| Formula | Space group | Case | Theory | Remark | Energy of N2's fragments side by side in r2SCAN [eV] |
|---|---|---|---|---|---|
| TiRu2OsAl2 | P4/mmm | (113) surface | r2SCAN meta-GGA | on (113), next to Al, Os, Ru and Ti | -2.12 |
| Ca4In2N | I41/amd | (101) surface | r2SCAN meta-GGA | on (101), next to Ca, In and N | -0.48 |